First-principles data

1. Mg3Zr5 (Pmm2, #25): r²SCAN stiffness matrix element C44 56.9 GPa, stiffness matrix element C55 57.7 GPa, stiffness matrix element C66 12.1 GPa